We ran r2SCAN on Ir$_{2}$LaP (Cmcm, No. 63) and found that its electronic density of states at the Fermi level N(E$_{F}$) is 0.32 per eV per atom.
When Mg2Rh3Al (P-3m1) is calculated with r2SCAN, with independent particles, the imaginary part of the film's refractive index at 193 nm is 1.43 and the film n at 193 nm is 1.36.
When Er5Si3 on SiGe(001) is calculated with r2SCAN with HSE06 band edges (remark: 4f levels left out), the electron Schottky barrier is 0.36 eV and the hole Schottky barrier is 0.68 eV.
When Cd$_{2}$Tm (P6/mmm, No. 191) is calculated with r2SCAN, the reflectivity at 450 nm is 43 %, the reflectivity at 550 nm is 50 %, the reflectivity at 633 nm is 60 % and the reflectivity at 650 nm is 61 %.